* CaPtCu₄ (P-6m2): r2SCAN formation enthalpy -0.32 eV per atom
* EuCdGeSe₄ (Ama2): AM05 formation enthalpy -0.87 eV per atom
* ZnPtF₆ (P-31c): HSE06 formation enthalpy -1.86 eV per atom
* ZrNbNiSi₃ (Amm2): r2SCAN formation enthalpy -0.49 eV per atom
* Zn₄GaSn (Pmmm): HSE06 (remark: doubtful: it includes the strain energy of another functional's geometry) formation enthalpy 0.12 eV per atom
* YCd2PO6 (R-3): PBEsol formation enthalpy -2.05 eV per atom
* CuNiSn4 (P4/mmm): BEEF-vdW formation enthalpy -0.04 eV per atom
* Ni₁₂Cu₂Si₇ (P-6): r2SCAN formation enthalpy -0.44 eV per atom
* Ni₅Pd (Cmmm): r2SCAN formation enthalpy 0.03 eV per atom
* CsCuS₄ (P-1): r2SCAN+rVV10 formation enthalpy -0.54 eV per atom
* Ti₄AlC₂Bi (P-6m2): r2SCAN formation enthalpy -0.66 eV per atom
* MgIn₂Se₄ (magnesium indium selenide) (R-3m): r2SCAN+rVV10 formation enthalpy -0.91 eV per atom
* Sn2Ge11Si (R3m): r2SCAN formation enthalpy 0.07 eV per atom
* Hg₂CdSn₂S₅ (R3m): r2SCAN formation enthalpy -0.33 eV per atom
* Ca₃CuGa₃ (C2/m): r2SCAN formation enthalpy -0.45 eV per atom
* Ca₂ZrO₄ (Pbam): r2SCAN formation enthalpy -3.49 eV per atom
* C₁₈H₃₃N₃O₅ (P1): r2SCAN+rVV10 formation enthalpy -0.26 eV per atom
* Cs₃ScNp₂S₆ (C2/m): r2SCAN+rVV10 formation enthalpy -1.94 eV per atom
* CuAu3Li16 (I4/m): MACE-MPA-0 (machine-learned potential) formation enthalpy -0.24 eV per atom
* Ba₅Sb₂Te (Pnma): r2SCAN+rVV10 formation enthalpy -1.32 eV per atom
* BaCr₂O₄ (Pmmn): HSE06 formation enthalpy -2.53 eV per atom
* KNb₃O₈ (potassium triniobate) (Cmcm): PBE+D3 formation enthalpy -2.62 eV per atom
* TiRu2 (Cmmm): PET-OMat-S (machine-learned potential) formation enthalpy -0.26 eV per atom
* LaPtGaO₆ (P312): PBEsol formation enthalpy -1.67 eV per atom
* Y10Ge3Te3 (P-62m): r2SCAN formation enthalpy -1.00 eV per atom
* Mg₇In (P-6m2): r2SCAN formation enthalpy -0.04 eV per atom
* SrPt₅Ge₂ (Immm): r2SCAN formation enthalpy -0.67 eV per atom
* Zr₂PdPt₉ (P4/mmm): r2SCAN formation enthalpy -0.76 eV per atom
* VPt₁₂Zn₃ (P4/mmm): HSE06 (remark: doubtful: it includes the strain energy of another functional's geometry) formation enthalpy -0.50 eV per atom
* CaRhIn₄ (Pmma): r2SCAN formation enthalpy -0.52 eV per atom
* UO₃ (uranyl oxide) (P6/mmm): r2SCAN formation enthalpy -3.18 eV per atom; vs experiment: UO3 (γ): formation enthalpy = -1223.8 kJ/mol, or -3.171 eV/atom (298.15 K)
* TlGeSbBr₆ (P312): revTPSS formation enthalpy -0.72 eV per atom